Calculated properties

- SrCaTl (Pnma), (112) surface: DFT-r2SCAN work function 2.93 eV
- Co2GeP (P21/c), (10-1) surface, no spin: DFT-r2SCAN work function 5.01 eV